Computed values

Task: estimate the r2SCAN+rVV10 result for HfTaSe4 (hafnium tantalum selenide) in C2/m, #12.
Answer: layer thickness between outermost nuclei 3.22 Å, layer strain when freed 0.0 %, layer spacing in the crystal 6.24 Å and shortest contact between layers 3.66 Å

Task: estimate the r2SCAN result for TbRu2Si2 (terbium ruthenium silicide) in I4/mmm, #139.
Answer: phonon-limited resistivity at 300 K 15.0 μΩ cm

Q: What does r2SCAN+rVV10 give for the (0001) facet of TlPa3O8 (thallium protactinium oxide) in P-3m1, #164?
A: The surface ionization energy is 6.10 eV.

Task: estimate the r2SCAN result for TiTaCAs in P63mc, #186.
Answer: reflectance (450 nm) 46 %, reflectance (550 nm) 47 %, reflectance (633 nm) 51 % and reflectance (650 nm) 52 %